First-principles data

| Formula | Symmetry | Method | Result |
|---|---|---|---|
| 15R-carborundum | R3m, no. 160 | PET-OMAD-S (machine-learned potential) | cell volume (hexagonal axes) 310.5 Å³; number of formula units Z 15 |
| Hf₄V₂CN | P-3m1, no. 164 | DFT (PBEsol) | conventional cell volume 121.9 Å³; number of atoms in the cell 8 |
| MoBe₃ | P6₃/mmc, no. 194 | DFT (r2SCAN) | volume of the unit cell (Z = 2) 78.08 Å³ |
| BaHgTe₂ | R-3m, no. 166 | MACE-MPA-0 (machine-learned potential) | volume of the conventional unit cell (hexagonal axes) 435.8 Å³; number of atoms in the cell 12; volume per atom 36.32 Å³ |
| LiCuGa₂S₄ | Fmm2, no. 42 | PET-OMat-S (machine-learned potential) | unit-cell volume 624.9 Å³; number of formula units Z 4 |
| SnPtO4 | P2/m | DFT-LDA | volume of the unit cell (6 atoms) 66.18 Å³; volume per atom 11.03 Å³ |
| CoCuGeSi | Pmc2₁, no. 26 | DFT (PBEsol) | unit cell volume 103.4 Å³; number of atoms in the cell 8 |
| BaAg₂S₂ | P-3m1, no. 164 | DFT (r2SCAN) | unit cell volume (5 atoms) 120.5 Å³; volume per atom 24.11 Å³ |
| TaZrCrRu | P4mm, no. 99 | BEEF-vdW | unit-cell volume 65.37 Å³; number of atoms in the cell 4 |
| BeCdSi₂As₄ | I-4, no. 82 | DFT (r2SCAN) | unit cell volume (16 atoms) 341.9 Å³ |
| La₂IrIn₈ | P4/mmm, no. 123 | DFT (r2SCAN) | cell volume (11 atoms) 277.5 Å³; volume per atom 25.23 Å³ |
| Nb4Ru4Ir | I4/mmm | DFT (r2SCAN) | volume of the conventional unit cell 281.3 Å³; number of atoms in the cell 18 |
| K2LiNbO4 | I-4 | DFT (r2SCAN) | volume of the conventional unit cell 259.7 Å³; number of formula units Z 2 |
| HfNbC | Fmmm | PET-OMat-S (machine-learned potential) | unit-cell volume (24 atoms) 334.6 Å³ |
| BaSrCa2Sb2O | I4mm | hybrid DFT (HSE06) | unit cell volume (14 atoms) 409.7 Å³ |
| K₂HfO₃ | P6₃/mcm, no. 193 | r²SCAN+rVV10 | unit cell volume (12 atoms) 189.7 Å³ |
| AgOCN | P21/m | optB86b-vdW | unit-cell volume 119.9 Å³; number of formula units Z 2 |
| HgBe4S5 | I-4 | r²SCAN+rVV10 | unit-cell volume 321.8 Å³; number of formula units Z 2; volume per atom 16.09 Å³ |
| AcTc2Si2 | I4/mmm | DFT (PBE) | unit-cell volume (10 atoms) 195.2 Å³; volume per atom 19.52 Å³ |
| Na₃Ni₂O₆ | C2/m, no. 12 | DFT (r2SCAN) | cell volume 222.4 Å³; number of atoms in the cell 22 |
| Cd₆S₂Se₃Te | P31m, no. 157 | Stillinger-Weber (force field) | conventional cell volume 331.6 Å³; number of atoms in the cell 12; volume per atom 27.63 Å³ |
| HgBrCl | Pnma, no. 62 | r²SCAN+rVV10 | unit cell volume 346.6 Å³; number of atoms in the cell 12 |
| Fe₇Co₅PtNi | P4mm, no. 99 | DFT (PBEsol) | cell volume (Z = 1) 158.4 Å³ |
| NiCr₂ZrO₆ | P2/c, no. 13 | r²SCAN+U | unit cell volume 805.6 Å³; number of atoms in the cell 80 |